First-principles data

Formula	Space group	Method	Remark	Result
cubic Cs2GeF6 (caesium hexafluorogermanate)	Fm-3m, #225	r2SCAN	-	volume of the unit cell 723.6 Å³; number of atoms in the cell 36; volume per atom 20.10 Å³
monoclinic Li2SiS3	Cc, #9	PBEsol	-	volume of the unit cell (24 atoms) 459.0 Å³
rhombohedral Zn2SSe	R3m, #160	PBE	-	volume of the unit cell (hexagonal axes) 260.7 Å³; number of formula units Z 3
tetragonal MgCoPCl	I-4m2, #119	MACE-MPA-0 (machine-learned potential)	not the ground state	volume of the unit cell (16 atoms) 299.0 Å³; volume per atom 18.69 Å³
Cu3AsTe4	Pmn21	PET-OMat-S (machine-learned potential)	-	volume of the unit cell (16 atoms) 435.0 Å³
monoclinic Ga4O3	C2/m, #12	r2SCAN	-	volume of the unit cell (Z = 20) 1854 Å³; volume per atom 13.24 Å³
orthorhombic YCuOS	Cmme, #67	r²SCAN+D4	-	volume of the unit cell (Z = 4) 256.0 Å³
Ag2Zn3Ga3	C2/m	r2SCAN	-	volume of the unit cell (Z = 2) 264.3 Å³
triclinic VO[BO2F(OH)]	P-1, #2	r²SCAN+U+rVV10	-	volume of the unit cell (32 atoms) 369.9 Å³
monoclinic Sr4P2ClBr	P2/m, #10	PET-OMAD-S (machine-learned potential)	-	volume of the unit cell 238.6 Å³; number of formula units Z 1; volume per atom 29.83 Å³
BaB2ZrO6	R-3	LAK	-	volume of the unit cell (hexagonal axes) 401.0 Å³; number of atoms in the cell 30; volume per atom 13.37 Å³
Sr2NiF6	P-3m1	PET-OMat-S (machine-learned potential)	-	volume of the unit cell (9 atoms) 118.4 Å³